| crystal | space group | case | functional | remark | result |
|---|---|---|---|---|---|
| tetragonal Ba3Sc2S6 | I4/mmm | - | r²SCAN+rVV10 | - | specific heat c_v at 298 K 0.366 J/(g K) |
| tetragonal YRu4P2 | P42/mnm | - | r²SCAN | - | ε_2^inter(0.5 eV) 61; ε_2^inter(0.75 eV) 45; ε_2^inter(1 eV) 38; ε_2^inter(1.25 eV) 34; ε_2^inter(1.5 eV) 33; ε_2^inter(2 eV) 34 |
| BaYAgS3 | Cmcm | at 300 K | r²SCAN | - | median free path of the heat carriers 14 nm; median group velocity of heat-carrying phonons 2.2 km s⁻¹; median relaxation time of heat-carrying phonons 7.9 ps |
| monoclinic CdSbO2Cl | P21/m | - | r²SCAN | - | mean atomic volume 18.1 A^3/atom |
| orthorhombic Ca2Al2Sn2O9 | Pbcn | Cr(Sn) | r²SCAN with HSE06 band edges | - | ZPL (h⁺ capture at q = -1) 2.92 eV; Franck–Condon relaxation energy on hole trapping by the -1 charge state 1.01 eV; average phonon energy for hole capture in charge state -1 72 meV; lower bound on the electron–phonon coupling strength (Huang–Rhys S) for hole capture at defect charge -1 14.1; classical barrier for nonradiative hole capture in charge state -1 0.91 eV; emission maximum assuming radiative hole capture by a center of charge -1 1.91 eV |
| orthorhombic HfZr4Al | Amm2 | - | LAK | doubtful: it includes the strain energy of another functional's geometry | formation enthalpy -0.11 eV/atom |
| tetragonal Sr2Cu3InGa4 | P-4m2 | - | r²SCAN | - | shortest Cu–Ga bond length 2.48 Å; shortest In–Ga bond length 2.68 Å; shortest Sr–Ga bond length 3.27 Å |
| Mg2RhAgSb2 | P-42m | (001) surface | RPBE | - | RPBE ΔE_ads(*H) 0.19 eV |
| cubic IrRhZnSi | F-43m | (110) facet, d_slab = 4.2 Å | r²SCAN+D3(BJ)+SOC | - | specific surface energy 2.01 J/m² |
| zircon-type HfSiO4 | - | Cu(i) migration, q=+1 | HSE06 | this method missed its lab check | barrier height for migration in the [0 0 1] direction 0.05 eV |
| orthorhombic GeSb2Te4 | Pbam | - | HSE06 + SOC | - | undoped thermopower S at 300 K with relaxation time inversely proportional to the DOS -506 μV K⁻¹; undoped thermopower S at 600 K with relaxation time inversely proportional to the DOS -246 μV K⁻¹; undoped thermopower S at 900 K with relaxation time inversely proportional to the DOS -159 μV K⁻¹ |
| L12 HfAl3 | - | - | r²SCAN | - | elastic constant C11 196 GPa; elastic constant C12 72.5 GPa; elastic constant C44 78.8 GPa |
| SrHgO2 | R-3m | at 600 K | r²SCAN | - | a-axis lattice thermal conductivity 4.6 W/(m·K); κ_L,b 4.6 W/(m·K); κ_L,c 7.9 W/(m·K) |
| huntite (CaMg3(CO3)4) | - | Li(Mg) | r²SCAN with HSE06 band edges | - | PL band width W(300 K) for electron capture by the 0 state 0.88 eV |
| monoclinic TbIBr2 | C2/m | - | r²SCAN | - | energy separation to the next conduction band at the CBM 0.61 eV; closest approach in energy of the top valence band to the next lower band around the VBM 0.07 eV; effective hole mass m_h* along the direction of smallest mass 0.76 m_e; largest principal effective mass of holes 3.96 m_e; abs(E_v↑ − E_v↓) 0.00 eV; separation ΔE between the top valence band and the next lower band at the hole band edge 0.14 eV |
| orthorhombic TiNiRhPt | Pmmm | - | r²SCAN | - | elastic constant C11 356 GPa; elastic constant C12 184 GPa; elastic constant C13 177 GPa; elastic constant C22 358 GPa; elastic constant C23 171 GPa; elastic constant C33 368 GPa |
| tetragonal Sr2MnO3F | P4/nmm | - | r²SCAN+U | - | bulk/shear modulus ratio 1.94; v_l 6.19 km s⁻¹; v_t 3.42 km s⁻¹; average elastic wave velocity v_m 3.81 km s⁻¹; T_D 474 K; lower limit of lattice thermal conductivity 1.3 W/(m·K) |
| monoclinic Ca2IrGe2 | C2/m | - | r²SCAN | - | R at λ = 450 nm 44 %; R at λ = 550 nm 44 %; R at λ = 633 nm 43 %; R at λ = 650 nm 43 % |
| monoclinic Cu3Au2Be2 | C2/m | - | r²SCAN | - | abs. cross section per particle volume (small sphere in water, 400–700 nm) 22 μm²/μm³; abs. cross section per particle volume (small sphere in water, 700–1350 nm) 2.7 μm²/μm³ |
| L12 TiPd3 | Pm-3m | - | PBEsol | doubtful: the average over energy may be far from the value at the Fermi level itself, and can even change the other way | DOS within ~0.4 eV of E_F 0.884 states/eV per atom |
| monoclinic CaBi2O5 | C2/c | - | r²SCAN | - | conduction-band effective mass 2.40 m_e |
| tetragonal BeZn4Se5 | I-4 | - | PBEsol | - | mean atomic volume 21.1 A^3/atom |
| monoclinic Y4N2Te2Se | C2/m | (20-1) facet, top layer half a layer of Se, then YTe, from the bulk band edges | HSE06 | - | valence band maximum below the vacuum level 4.97 eV |
| Fm-3m Rh(100) on Pbca PdS2(001) | - | - | r²SCAN+rVV10 | this method failed a lab check: work of separation | work of separation W_sep 2.18 J/m² |
| trigonal Sc8Co12ZnSi3 | P-3m1 | - | r²SCAN | - | shear elastic modulus 61 GPa; elastic modulus 159 GPa |
| PtSnSe3 | C2/m | +5.4% shear strain between [100] and [010] | GLLB-SC | - | directionally averaged hole effective mass (harmonic mean) 0.903 m_e |
| Hf6AuSn | Pm-3 | - | r²SCAN | - | nearest-neighbour Hf–Hf distance 2.71 Å; shortest Hf–Au bond length 3.06 Å; shortest Hf–Sn bond length 3.08 Å |
| monoclinic Ta2Nb3W2 | C2/m | - | r²SCAN | - | ħω_p (intraband, unscreened) 6.38 eV; minimum unscreened ħω_p over polarizations 6.02 eV; lowest plasmon frequency 14.22 eV; −Re(ε)/Im(ε) at a wavelength of 633 nm 0.08; α_s (opaque sample) 34 %; luminous transmittance T_lum for a 10 nm thin film 21 % |
| tetragonal CuBe2GaSe4 | I-42m | - | r²SCAN | - | specific heat c_v at 298 K 0.375 J/(g K) |
| monoclinic Cu2Nb8O21 | C2/m | - | r²SCAN | - | average on-site force constant of Cu 59 N/m; average on-site force constant of Nb 453 N/m; average on-site force constant of O 231 N/m |
| tetragonal Cu2ZnSnS4 | I-42m | Zr(Sn), 1 out of 4 | rev-vdW-DF2 | doubtful: it includes the strain energy of another functional's geometry | substitutional energy -2.93 eV |
| tetragonal Cd3BeTe4 | I-42m | V(Be), in the growth limit that most favours this defect | r²SCAN+rVV10 with HSE06 band edges | - | formation energy for E_F in the middle of the band gap 0.54 eV |